Mg₃ZnSeTe₃ in Pmm2 / PET-MAD-S 1.6 (machine-learned potential) / conventional cell volume 244.1 Å³ / number of atoms in the cell 8
Rb2Ag2TiSe4 in C222 / r2SCAN+rVV10 / unit-cell volume 509.4 Å³ / number of atoms in the cell 18
InSbTe₂ in C2/m / DFT-LDA / volume of the conventional unit cell (16 atoms) 570.5 Å³
RaGaBO₃F₂ in P6₃/m / r2SCAN meta-GGA / volume of the conventional unit cell (Z = 2) 209.4 Å³ / volume per atom 13.09 Å³
B2 YbZn in Pm-3m / r2SCAN meta-GGA / unit cell volume (Z = 1) 44.66 Å³
Ca₄GeS₅ in I4 / HSE06 hybrid DFT / unit cell volume 457.4 Å³ / number of formula units Z 2
Ta-Rh compound TaRh₃ in P6₃/mmc / PET-MAD-S 1.6 (machine-learned potential) / volume of the unit cell (Z = 2) 115.9 Å³ / volume per atom 14.48 Å³
cadmium gallium bismuth oxide Cd₂GaBiO₆ in R3 / MACE-MPA-0 (machine-learned potential) / unit cell volume (hexagonal axes) 384.2 Å³ / number of formula units Z 3
HP-SnPtLa / r2SCAN+rVV10 / unit cell volume (9 atoms) 212.2 Å³
Ta₃InCdHgTl₂O₁₄ in C2/c / r2SCAN+rVV10 / cell volume (Z = 4) 1133 Å³ / volume per atom 12.88 Å³
Ti-Zn compound Ti₂Zn₃ in I4/mmm / r2SCAN meta-GGA / unit cell volume 150.4 Å³ / number of formula units Z 2
lithium nickel iron oxide LiNi₂FeO₄ in Imma / r2SCAN+U / cell volume V (Z = 4) 287.0 Å³
Pd-Ag-Sn compound PdAg₂Sn₄ in R3̄m / r2SCAN meta-GGA / unit cell volume (hexagonal axes) 488.3 Å³ / number of formula units Z 3
lanthanum bismuth selenide La₆BiSe₇ in R3 / r2SCAN meta-GGA / conventional cell volume (hexagonal axes, 42 atoms) 1174 Å³
GeSiF8 in I41/a / r2SCAN+D4 / cell volume V 549.6 Å³ / number of formula units Z 4 / volume per atom 13.74 Å³
Pa-V-Os compound Pa₂V₃Os in R3̄m / r2SCAN meta-GGA / conventional cell volume (hexagonal axes) 312.3 Å³ / number of atoms in the cell 18 / volume per atom 17.35 Å³
AuAlSnSe4 in I-4 / GGA-PBEsol / unit cell volume 358.8 Å³ / number of atoms in the cell 14
Al₈PtCoRh₄Ru₂ in I4mm / PET-OMat-S (machine-learned potential) / unit cell volume 430.2 Å³ / number of formula units Z 2
Li-Ru-In compound LiRuIn₂ in Fm3̄m / r2SCAN+SOC / cell volume V (Z = 4) 270.0 Å³
Sc-Ag-Ga compound Sc₃AgGa₅ in P6̄2m / r2SCAN meta-GGA / conventional cell volume (Z = 1) 160.1 Å³
ThCs₂IBr₅ in Cm / r2SCAN meta-GGA / volume of the unit cell 747.1 Å³ / number of atoms in the cell 18 / volume per atom 41.51 Å³
copper zinc indium sulfide Cu₃Zn₂In₃S₈ in P4̄ / r2SCAN meta-GGA / unit-cell volume 332.0 Å³ / number of atoms in the cell 16 / volume per atom 20.75 Å³
tin lead germanide SnPbGe₄ in Imm2 / PET-OMAD-S (machine-learned potential) / unit cell volume 327.7 Å³ / number of formula units Z 2
hafnium niobium nitride Hf₂Nb₃N₅ in I4/mmm / DFT-LDA / unit-cell volume (Z = 2) 214.6 Å³